DFT results

1. La3Y3Al2C2 (Fmmm, No. 69): PET-OMat-S (machine-learned potential) unit cell volume 1029 Å³, number of atoms in the cell 40, volume per atom 25.72 Å³
2. CaCdO2 (P4/mmm, No. 123): vdW-DF3-opt1 unit cell volume 52.87 Å³, number of formula units Z 1
3. Ni2AuSn4 (R-3m): optPBE-vdW unit cell volume (hexagonal axes) 437.7 Å³, number of formula units Z 3
4. PaMnSi2 (Cmcm, No. 63): r²SCAN+rVV10 volume of the conventional unit cell (16 atoms) 269.0 Å³
5. PbTiO2S (Amm2, No. 38): SevenNet-l3i5 (machine-learned potential) unit cell volume (Z = 2) 161.8 Å³
6. ThOs2B2 (Fddd): r2SCAN unit cell volume 606.4 Å³, number of atoms in the cell 40
7. HoAgSe2 (P-42_1m, No. 113): r2SCAN unit cell volume 193.4 Å³, number of formula units Z 2
8. NaSrSb (P6_3/mmc, No. 194): HSE12 unit cell volume 190.0 Å³, number of atoms in the cell 6
9. Y2BrCl2 (C2/m): r²SCAN+rVV10 volume of the unit cell 530.0 Å³, number of atoms in the cell 20
10. BaCaAl2O5 (Cm, No. 8): MACE-MPA-0 (machine-learned potential) conventional cell volume (Z = 4) 470.0 Å³
11. SiGe2C (P3m1, No. 156): rev-vdW-DF2 unit-cell volume 66.57 Å³, number of atoms in the cell 4
12. NbZrN2 (P-6m2): MACE-MPA-0 (machine-learned potential) cell volume (Z = 1) 45.64 Å³